First-principles data

| Formula | Space group | Case | Theory | Remark | Maximum PF/τ at 300 K [×10¹⁰ W/(m K² s)] | Maximum PF/τ at 600 K [×10¹⁰ W/(m K² s)] | Maximum PF/τ at 900 K [×10¹⁰ W/(m K² s)] |
|---|---|---|---|---|---|---|---|
| orthorhombic RuSi$_2$ | Cmce, orthorhombic | p-type transport | r²SCAN with spin–orbit coupling | The undoped crystal's own electrons and holes change the coefficient by 10 μV/K or more up to 10¹⁸ per cm³ at 900 K, and the second set's often at heavier doping and lower temperature too. Those values hang on the gap, and on giving electrons and holes the same relaxation time. HSE06 gives these bands a gap of 1.13 eV | 12 | 27 | 37 |